Q: What does r²SCAN give for NbV15Si8O56 in R3?
A: The net moment is 0.00 μB per atom.

Task: estimate the r²SCAN result for tetragonal KTiCd5 in #129 (remark: the magnetic order is undecided).
Answer: net moment 0.00 μB per atom